formula  symmetry  theory  result
cesium tetrabromogallate  #62  DFT (r2SCAN)  conventional cell volume 936.0 Å³; number of atoms in the cell 24; volume per atom 39.00 Å³
ScGaInAlO$_6$  #8  DFT (PBEsol)  conventional cell volume 236.3 Å³; number of formula units Z 2